monoclinic AlGa<sub>2</sub>AsS<sub>3</sub> (space group Cm)
functional: DFT (r2SCAN)
mean electron mass: 0.20 m_e

monoclinic ZnTl<sub>2</sub>Br<sub>4</sub> (space group P2<sub>1</sub>/m)
functional: r2SCAN+rVV10
mean electron mass: 0.54 m_e

monoclinic Tl<sub>2</sub>KRbBr<sub>2</sub>Cl<sub>2</sub> (space group P2/m)
functional: DFT-PBEsol
mean electron mass: 0.44 m_e

rhombohedral InNb<sub>3</sub>P<sub>6</sub>O<sub>24</sub> (space group R3)
functional: DFT (r2SCAN)
mean electron mass: 6.70 m_e

Ga5Sb3Se3 (space group Pmm2)
functional: DFT (r2SCAN)
remark: doubtful
mean electron mass: 0.19 m_e

RbK3ZnP2 (space group R3m)
functional: DFT-PBEsol
mean electron mass: 0.27 m_e

Cd4MgSeTe4 (space group I-4m2)
functional: DFT (r2SCAN)
mean electron mass: 0.12 m_e

CoInTiS3 (space group P21/m)
functional: DFT (r2SCAN)
mean electron mass: 1.90 m_e